First-principles data

TM predicts that SrCu2O2 (I41/amd) has a cell volume (20 atoms) of 286.6 Å³ and a volume per atom of 14.33 Å³.
r²SCAN gives HfAsTe (Immm) a cell volume (12 atoms) of 270.0 Å³.
PBE+D3(BJ) gives elemental gallium (Fmmm) a cell volume of 148.7 Å³ and a number of atoms in the cell of 8.
optB88-vdW predicts that MoRu3Cu2 (P4/mmm) has a volume of the unit cell of 82.20 Å³ and a number of formula units Z of 1.
r2SCAN+D4 predicts that SbAsSe3 (P21/c) has a volume of the conventional unit cell of 560.4 Å³ and a number of formula units Z of 4.
WC gives LiRhS2 (P-3m1) a volume of the unit cell (4 atoms) of 62.26 Å³ and a volume per atom of 15.57 Å³.
PET-OMat-S+D3(BJ) (machine-learned potential) predicts that Cd6ZnSTe6 (Cm) has a unit cell volume (Z = 2) of 900.1 Å³ and a volume per atom of 32.15 Å³.
LDA gives Pb4S3Te (P-1) a volume of the unit cell of 217.0 Å³, a number of formula units Z of 1 and a volume per atom of 27.12 Å³.
rVV10 gives In2Ga4Te3SSe2 (Cm) a unit cell volume of 719.2 Å³ and a number of formula units Z of 2.
r²SCAN gives Li2Cu8Mg2As4S13 (I222) a unit cell volume of 1115 Å³, a number of atoms in the cell of 58 and a volume per atom of 19.23 Å³.
r2SCAN+D3(BJ)-ATM gives Sr5O4 (I4/m) a cell volume (Z = 2) of 359.0 Å³ and a volume per atom of 19.95 Å³.
PBE+D3(BJ) predicts that zirconium silicon telluride (P4/nmm) has a volume of the conventional unit cell of 124.4 Å³ and a number of atoms in the cell of 6.
r2SCAN+rVV10 predicts that C4H3CuI2N2 (P21/c) has a unit cell volume (Z = 4) of 746.4 Å³.
PET-OMat-S (machine-learned potential) gives Hf2WMoN4 (C2/m) a volume of the unit cell (16 atoms) of 176.0 Å³.
r²SCAN gives Fe2Cu3Ge (P63/mmc) a cell volume of 149.7 Å³ and a number of formula units Z of 2.
CHGNet 0.3.0 (machine-learned potential) predicts that ludlamite H8Fe3P2O12 has a unit cell volume (50 atoms) of 466.2 Å³.
SCAN+rVV10 predicts that PbLa2SnO6 (R3) has a unit cell volume (hexagonal axes) of 478.4 Å³ and a number of atoms in the cell of 30.
r²SCAN gives CdSr2O3 (C2/m) a unit cell volume (Z = 4) of 375.3 Å³ and a volume per atom of 15.64 Å³.
r²SCAN predicts that CuZr4Te8 (F-43m) has a cell volume V of 1582 Å³, a number of atoms in the cell of 52 and a volume per atom of 30.43 Å³.
PET-OMat-S (machine-learned potential) gives TaVRh2 (P4/mmm) a volume of the unit cell (Z = 1) of 59.16 Å³.
PBEsol predicts that YNi2Si2 (I4/mmm) has a conventional cell volume of 145.6 Å³ and a number of formula units Z of 2.
LDA gives Pb4SSe2Te (P4/mmm) a cell volume of 221.8 Å³, a number of formula units Z of 1 and a volume per atom of 27.73 Å³.
PBEsol gives NbRe2 (P-3m1) a unit cell volume (3 atoms) of 46.33 Å³ and a volume per atom of 15.44 Å³.
WC gives hexagonal diamond elemental silicon a volume of the unit cell of 80.32 Å³ and a number of atoms in the cell of 4.